1. CaZnPH (R-3m): r²SCAN unit cell volume (hexagonal axes, 24 atoms) 398.8 Å³
2. rhombohedral KBi₂O₃I (R3m): r2SCAN+rVV10 unit cell volume (hexagonal axes) 566.8 Å³, number of atoms in the cell 21
3. rhombohedral BaRa₂Ga₃Si₃H₃ (R3): GGA-PBEsol unit cell volume (hexagonal axes) 749.6 Å³, number of atoms in the cell 36
4. hexagonal Mg₃SiB₄ (P-6m2): r²SCAN unit cell volume 92.56 Å³, number of formula units Z 1, volume per atom 11.57 Å³
5. tetragonal lead hafnium oxide PbHfO₃ (P4mm): GGA-PBEsol unit cell volume (5 atoms) 70.05 Å³
6. tetragonal zinc oxide Zn₂O (I-4m2): r²SCAN unit cell volume 91.26 Å³, number of atoms in the cell 6
7. CoCu3Al5 (I-4m2): r²SCAN (remark: doubtful) unit cell volume 276.2 Å³, number of formula units Z 2
8. rhombohedral lithium scandium tin oxide LiScSn₂O₆ (R3): SevenNet-0+D3(BJ) (machine-learned potential) unit cell volume (hexagonal axes) 347.4 Å³, number of atoms in the cell 30, volume per atom 11.58 Å³
9. monoclinic Nb₃AlC₂N₂ (Cm): PET-OMat-S (machine-learned potential) unit cell volume 176.7 Å³, number of atoms in the cell 16
10. TaRuRhCo (Pmmm): PET-OMat-S (machine-learned potential) unit cell volume 55.64 Å³, number of atoms in the cell 4
11. TiV2NbO8 (C2/m): GGA-PBE unit cell volume 258.8 Å³, number of atoms in the cell 24
12. monoclinic lanthanum niobium oxide LaNbO₄ (P2₁/c): r2SCANh unit cell volume (Z = 4) 341.3 Å³
13. monoclinic tantalum rhenium selenide Ta₄ReSe₁₀ (Cm): rVV10 unit cell volume 671.1 Å³, number of formula units Z 2
14. hexagonal Co₃Pd intermetallic (P-6m2): GGA-PBE unit cell volume (Z = 1) 48.69 Å³
15. monoclinic cobalt aluminum silicide CoAlSi (P2₁/m): r²SCAN unit cell volume (Z = 2) 80.46 Å³
16. tetragonal CaPd₂GeSi (P4/nmm): r²SCAN unit cell volume (Z = 2) 181.4 Å³